CrFe<sub>2</sub>Pt (I4/mmm, No. 139) was studied in r2SCAN, where its total magnetic moment equals 2.5 μB/formula unit.
Sb2OSe2 (P4/nmm) was studied in rev-vdW-DF2, where its magnetic moment per formula unit equals 0.00 μB.
Within r2SCAN, Y2Be2SiO7 (P21) is found to have a net magnetic moment of 0.00 μB/formula unit.
Within r2SCAN, Mg3(BO3)(OH)3 (P63/m) is found to have a net magnetic moment per f.u. of 0.00 Bohr magnetons.
Within r2SCAN, CuGe<sub>3</sub> (Cmcm, No. 63) is found to have a total magnetic moment of 0.00 μB per formula unit.
Within r2SCAN, Na<sub>2</sub>Mg<sub>2</sub>Zr<sub>8</sub>Cd<sub>3</sub>N<sub>4</sub> (P3m1, No. 156) is found to have a total spin moment per formula unit of 0.00 μB.
Within r2SCAN+U, Ruddlesden-Popper Sr<sub>2</sub>FeO<sub>4</sub> is found to have a net magnetic moment of 4.00 μB per formula unit.
Ga<sub>3</sub>O<sub>4</sub>F (C2/m, No. 12) was studied in rev-vdW-DF2, where its total magnetic moment per formula unit equals 0.00 μB.
LiMnFeO<sub>3</sub> (Cm, No. 8) was studied in r2SCAN+U, where its net magnetic moment per f.u. equals 0.00 Bohr magnetons.
In<sub>31</sub>MoTe<sub>16</sub>Se<sub>32</sub> (Cm, No. 8) was studied in r2SCAN+rVV10 (remark: the magnetic order is undecided), where its total spin moment per formula unit equals 3.00 μB.
Within HSE06, CsCu<sub>2</sub>SCl (R-3m, No. 166) is found to have a total magnetic moment of 0.00 μB per formula unit.
Within r2SCAN, Ba<sub>3</sub>Fe<sub>2</sub>SnO<sub>9</sub> (P-3m1, No. 164) is found to have a total magnetic moment of 8.00 μB/formula unit.
Within r2SCAN, CoIrZnGa (F-43m, No. 216) is found to have a net magnetic moment of 0.00 μB/formula unit.
Within r2SCAN, Na2Rh3PdB4 (C222) is found to have a magnetic moment of 0.00 μB per formula unit.
LaCu3Ga4O12 (C2/m) was studied in r2SCAN, where its total spin moment equals 0.00 μB/formula unit.
PdF<sub>2</sub> (I4<sub>1</sub>/amd, No. 141) was studied in PBE0, where its magnetic moment equals 0.00 μB per formula unit.